According to TM, Ta2NbVS8 (Pmm2) (remark: another spin order may be lower) has a total spin moment per formula unit of 1.79 μB.